formula, space group, functional, total spin moment [μB/formula unit]
F3Pd, P-31c, DFT-r2SCAN, 0.00